Calculated properties

When CeNi4Cd (F-43m) is calculated with r2SCAN, the saturation magnetisation μ_0M_s is 0.008 T and the Fermi-level spin polarization is -8 %.
When FeCo6Ni5 (Immm) is calculated with r2SCAN, the saturation magnetisation μ_0M_s is 1.58 T and the Fermi-level spin polarization is -66 %.
When Li4ZnNpO6 (C2) is calculated with r2SCAN, the saturation magnetisation μ_0M_s is 0.099 T.
When Ba12MgIn7 (R-3) is calculated with r2SCAN, the saturation magnetisation μ_0M_s is 0.036 T and the Fermi-level spin polarization is -44 %.
We ran r2SCAN on manganese tetraphosphide (MnP4) (C2/c) and found that its saturation magnetisation μ_0M_s is 0.16 T and its Fermi-level spin polarization is -100 %.
We ran r2SCAN+U on Sr4FeIrO8 (Cmmm) and found that its saturation magnetisation μ_0M_s is 0.42 T and its Fermi-level spin polarization is -100 %.
We ran r2SCAN+U on CaFeF6 (P-1) and found that its saturation magnetisation μ_0M_s is 0.42 T.
We ran r2SCAN on Ba2Sr3In2 (C2/m) and found that its saturation magnetisation μ_0M_s is 0.002 T and its Fermi-level spin polarization is 80 %.
We ran r2SCAN on VCr5 (Cmmm) and found that its saturation magnetisation μ_0M_s is 0.066 T and its Fermi-level spin polarization is -53 %.
We ran r2SCAN on Cu2RhF6 (Pnnm) and found that its saturation magnetisation μ_0M_s is 0.10 T and its Fermi-level spin polarization is -100 %.
We ran r2SCAN on AgAlCr4Se8 (F-43m) and found that its saturation magnetisation μ_0M_s is 0.46 T.
We ran r2SCAN on TaV2Sn (Ama2) and found that its saturation magnetisation μ_0M_s is 0.16 T and its Fermi-level spin polarization is -37 %.
We ran r2SCAN on YRhSb2 (P4/nmm) and found that its saturation magnetisation μ_0M_s is 0.048 T and its Fermi-level spin polarization is 13 %.
When Y2Co3Ga5 (Ibam) is calculated with r2SCAN, the saturation magnetisation μ_0M_s is 0.056 T and the Fermi-level spin polarization is -3 %.
When Rb4MnS4 (P4_2/nmc) is calculated with r2SCAN+rVV10, the saturation magnetisation μ_0M_s is 0.12 T and the Fermi-level spin polarization is 100 %.
When potassium peroxochromate (K3Cr(O2)4) (I-42m) is calculated with r2SCAN, the saturation magnetisation μ_0M_s is 0.069 T.
We ran r2SCAN+U on CaU3Ti8O24 (P-1) and found that its saturation magnetisation μ_0M_s is 0.10 T.
We ran r2SCAN on Y2NiRu (Fm-3m) and found that its saturation magnetisation μ_0M_s is 0.056 T and its Fermi-level spin polarization is -5 %.
We ran r2SCAN on Bi4F15 (R-3c) and found that its saturation magnetisation μ_0M_s is 0.024 T and its Fermi-level spin polarization is 0.0 %.
When BiAm3Ru4O14 (R-3m) is calculated with r2SCAN, the saturation magnetisation μ_0M_s is 0.60 T and the Fermi-level spin polarization is 93 %.
We ran r2SCAN on MnNiRuSi (F-43m) and found that its saturation magnetisation μ_0M_s is 1.18 T and its Fermi-level spin polarization is 57 %.
When GdPd2Au3 (Imm2) is calculated with r2SCAN, the saturation magnetisation μ_0M_s is 0.74 T and the Fermi-level spin polarization is 17 %.
When UB4O8 (C2/c) is calculated with r2SCAN+U, the saturation magnetisation μ_0M_s is 0.21 T.
We ran r2SCAN on EuPdCd (Pnma) and found that its saturation magnetisation μ_0M_s is 1.18 T and its Fermi-level spin polarization is 38 %.